{"compound": "Sr2Cr(BO3)2", "space_group": "C2/m", "method": "r2SCAN+rVV10", "ρ [g/cc]": 4.54, "formation energy with respect to competing phases [meV atom⁻¹]": 100, "atomization energy per atom [eV atom⁻¹]": 6.20}
{"compound": "tetragonal Na2ScAgBi2", "space_group": "P-4m2", "method": "r2SCAN+rVV10", "ρ [g/cc]": 5.93, "formation energy with respect to competing phases [meV atom⁻¹]": 75, "atomization energy per atom [eV atom⁻¹]": 2.89}
{"compound": "BaNd2ZnS5", "space_group": "I4/mcm", "method": "r2SCAN", "formation energy per atom [eV atom⁻¹]": -2.10}
{"compound": "B2 LuMg", "space_group": "Pm-3m", "method": "r2SCAN", "formation energy per atom [eV atom⁻¹]": -0.05}